Simulation summary

We ran DFT-PBEsol on orthorhombic Ag2CuSn (space group Pmn2_1) and found that its unit-cell volume (Z = 2) is 134.2 Å³.

We ran HSEsol on Cu16Zn8Sn7AsPTe7Se24 (space group Cm) and found that its unit-cell volume (128 atoms) is 3022 Å³.